Formula	Symmetry	Theory	Result
Mg8SiGe3	Pm-3m	PET-OMat-S (machine-learned potential)	unit cell volume 261.8 Å³; number of atoms in the cell 12; volume per atom 21.82 Å³
CsBe4As3	P4/mmm	LDA	volume of the conventional unit cell 141.8 Å³; number of atoms in the cell 8; volume per atom 17.72 Å³